DFT results

Crystal; Space group; System; Functional; Remark; Result; observed
orthorhombic Sr3Ca3Au4; Amm2, No. 38; -; r2SCAN meta-GGA; -; N(E_F) with SOC 0.66 per eV per atom; -
Cd2SeTe(001) covered by LaSi; -; -; r2SCAN with HSE06 band edges; "this method failed a lab check: a barrier's change between two contacts on one III–V crystal; this method failed a lab check: a barrier's change between two nitrides or other such compounds on Si or Ge"; "n-type barrier height -0.260 eV; p-type barrier height 1.36 eV"; -
Sr3Ag4Sn4; Immm; -; r2SCAN meta-GGA; -; "Bader partial charge averaged over Sr sites 1.42 e; Bader partial charge averaged over Ag sites -0.64 e; Bader partial charge averaged over Sn sites -0.42 e"; -
(001) orthorhombic CaPbMgSnTe4 surface; Pmmm, No. 47; -; r2SCAN+rVV10; -; E_surf 0.37 J/m^2; -
orthorhombic Ti3Nb3Al2; Pmmm, No. 47; -; r2SCAN meta-GGA; -; "ε_2^inter(3 eV) 18; ε_2^inter(5 eV) 8.1"; -
FrPH; P1; -; r2SCAN + SOC; -; "energy separation of the spin-split valence bands 58 meV; conduction-electron spin splitting 7 meV"; -
monoclinic Ca8InSn2; C2/m, No. 12; -; r2SCAN meta-GGA; -; "shortest Ca–Sn distance 3.18 Å; shortest Ca–In distance 3.23 Å"; -
triclinic KSb2(PO4)(SO4)2; P-1, No. 2; negative charge carriers (e⁻); HSE06 + SOC; -; "Seebeck coefficient at 300 K and a carrier concentration of 1e+18 cm⁻³ -616 uV/K; Seebeck coefficient at 300 K and a carrier concentration of 1e+19 cm⁻³ -418 uV/K; Seebeck coefficient at 300 K and a carrier concentration of 1e+20 cm⁻³ -221 uV/K; Seebeck coefficient at 300 K and a carrier concentration of 1e+21 cm⁻³ -63 uV/K"; -
monoclinic C12H18O5; Pc, No. 7; -; r2SCAN + SOC; -; "energy separation of the spin-split valence bands 0.00 meV; conduction-electron spin splitting 0.00 meV"; -
glassy W-Y-N (15 at.% Y and 13 at.% N, balance W); -; -; r2SCAN meta-GGA; "a learned potential made the glass; the alloy has partly unmixed"; DC electrical resistivity at 300 K in the Kubo–Greenwood formalism 197 μΩ·cm; -
orthorhombic cobalt(II) orthosilicate; Pnma, No. 62; -; r2SCAN+U; -; "effective isotropic shear modulus μ 64.9 GPa; tensile modulus (isotropic) 170 GPa; isotropic Poisson ratio ν 0.311; elastic stiffness constant C11 201 GPa; elastic stiffness constant C12 102 GPa; elastic stiffness constant C13 105 GPa"; shear modulus = 62 GPa (olivine, single crystal, 298 K, isotropic average), Poisson's ratio = 0.316 (olivine, single crystal, 298 K, Hill average of single-crystal constants, resonance)
tetragonal BaMgRhZn2; P4/mmm, No. 123; -; r2SCAN meta-GGA; -; "magnitude of the Mg quadrupole coupling constant 17.3 MHz; highest NQR transition frequency for Mg 5.19 MHz; main component V_zz of the EFG tensor at Rh 5.38 ×10²¹ V/m²; electric field gradient asymmetry η at the rhodium nucleus 0.00; main component V_zz of the EFG tensor at Zn -11.9 ×10²¹ V/m²; electric field gradient asymmetry η at the zinc nucleus 0.10"; -